## Ga2Te3 (Imm2)
r2SCAN + spin-orbit coupling results
remark: The undoped crystal's own electrons and holes change the coefficient by 10 μV/K or more up to 10¹⁸ per cm³ at 600 K and up to 10¹⁹ at 900 K, and the second set's often at heavier doping and lower temperature too. Those values, of which some even have their sign reversed, hang on the gap, and on giving electrons and holes the same relaxation time. r2SCAN usually makes a gap too narrow. HSE06 gives these bands a gap of 0.92 eV
Seebeck coefficient S$_c$ of the undoped material at 300 K: -619 μV K⁻¹
Seebeck coefficient S$_c$ of the undoped material at 600 K: -368 μV K⁻¹
Seebeck coefficient S$_c$ of the undoped material at 900 K: -292 μV K⁻¹

## Cu$_2$Sr$_2$S$_3$ (C2/m, No. 12)
HSE06 + spin-orbit coupling results
900 K thermoelectric power (TEP) without doping: -469 μV K⁻¹